{"compound": "MnMoF6", "space_group": "R-3", "method": "hybrid DFT (HSE06)", "magnetic moment [μB per formula unit]": 7.00}
{"compound": "Ti2BC", "space_group": "Pmma", "method": "DFT (r2SCAN)", "net magnetic moment [μB per formula unit]": 0.00}
{"compound": "RuB", "space_group": "Cmcm", "method": "DFT (r2SCAN)", "total magnetic moment [μB per formula unit]": 0.00}
{"compound": "Cu2As3P", "space_group": "R-3", "method": "DFT (r2SCAN)", "total magnetic moment per formula unit [μB]": 0.00}
{"compound": "Heusler Co2FeGe", "space_group": "Fm-3m", "method": "r²SCAN+rVV10", "net moment [μB/formula unit]": 6.0}
{"compound": "Ta2SnN", "space_group": "P-3m1", "method": "DFT (r2SCAN)", "magnetic moment [μB/formula unit]": 0.00}
{"compound": "Ni2V2O7", "space_group": "C2/c", "method": "hybrid DFT (HSE06)", "remark": "not the ground state", "total magnetic moment per formula unit [μB]": 4.00}
{"compound": "BaAuPb3", "space_group": "I4mm", "method": "DFT (r2SCAN)", "net moment [μB/formula unit]": 0.00}
{"compound": "Ti6AgAu", "space_group": "I4/mmm", "method": "DFT (PBE)", "remark": "doubtful; another spin order may be lower", "net magnetic moment [μB per formula unit]": 1.18}
{"compound": "MoWMnAl", "space_group": "F-43m", "method": "hybrid DFT (HSE06)", "remark": "another spin order may be lower", "magnetic moment [μB per formula unit]": 3.92}
{"compound": "Zr3BN", "space_group": "Cmcm", "method": "DFT (r2SCAN)", "magnetic moment [μB per formula unit]": 0.00}
{"compound": "MnPt3Sb8", "space_group": "R-3", "method": "DFT (r2SCAN)", "remark": "not the ground state", "magnetic moment [μB per formula unit]": 2.98}
{"compound": "SiTe", "space_group": "Pnma", "method": "DFT (r2SCAN)", "net moment [μB/formula unit]": 0.00}
{"compound": "Ir2Pt3Ni2", "space_group": "R3m", "method": "DFT (PBEsol)", "remark": "another spin order may be lower", "total magnetic moment per formula unit [μB]": 0.82}
{"compound": "Hf2Zr3Pt3B", "space_group": "P63/mcm", "method": "r²SCAN+rVV10", "total spin moment [μB/formula unit]": 0.00}
{"compound": "K2Bi2Co2O7", "space_group": "C2/m", "method": "DFT (r2SCAN)", "net moment [μB/formula unit]": 0.00}
{"compound": "Nb3N5", "space_group": "Cmcm", "method": "r²SCANh", "total magnetic moment [μB per formula unit]": 0.00}
{"compound": "KBPO4F", "space_group": "Cc", "method": "r²SCAN0", "magnetic moment per formula unit [μB]": 0.00}
{"compound": "CrCl3", "space_group": "Pm-3m", "method": "WC", "remark": "not the ground state", "total magnetic moment per formula unit [μB]": 3.0}
{"compound": "Mn2Hf3Ta2O13", "space_group": "Cm", "method": "DFT (PBE)", "magnetic moment per formula unit [μB]": 0.00}
{"compound": "NaGd2AsS2", "space_group": "P-3m1", "method": "DFT (PBE)", "net magnetic moment [μB per formula unit]": 0.00}
{"compound": "RhOF3", "space_group": "P42/mnm", "method": "r²SCAN+rVV10", "total spin moment per formula unit [μB]": 0.00}
{"compound": "IrPS", "space_group": "Pca21", "method": "DFT (r2SCAN)", "net magnetic moment [μB/formula unit]": 0.00}
{"compound": "B2 HfCo", "space_group": "Pm-3m", "method": "BEEF-vdW", "total magnetic moment [μB per formula unit]": 0.95}
{"compound": "Rb2FeSe2", "space_group": "Ibam", "method": "HLE16", "remark": "other calculations of this phase find no net moment", "total magnetic moment [μB per formula unit]": 4.0}
{"compound": "Ba4Ag2Ga", "space_group": "R-3m", "method": "DFT (r2SCAN)", "total magnetization per formula unit [Bohr magnetons]": 0.38}
{"compound": "ScGa3O5", "space_group": "C2/m", "method": "hybrid DFT (HSE06)", "total magnetic moment [μB/formula unit]": 0.00}
{"compound": "CuI", "space_group": "P3m1", "method": "r²SCAN+D3", "magnetic moment per formula unit [μB]": 0.00}
{"compound": "CoCu7", "space_group": "P-6m2", "method": "DFT (PBEsol)", "remark": "another spin order may be lower", "net magnetic moment [μB/formula unit]": 1.10}
{"compound": "Ti4Au2AlN2", "space_group": "P63/mmc", "method": "DFT (r2SCAN)", "remark": "the magnetic order is undecided", "magnetic moment [μB/formula unit]": 0.52}
{"compound": "Mn3STe2", "space_group": "Imm2", "method": "hybrid DFT (HSE06)", "remark": "not the ground state", "magnetic moment [μB per formula unit]": 15.00}
{"compound": "KTiCd5", "space_group": "P4/nmm", "method": "DFT (r2SCAN)", "remark": "the magnetic order is undecided", "magnetic moment per formula unit [μB]": 1.27}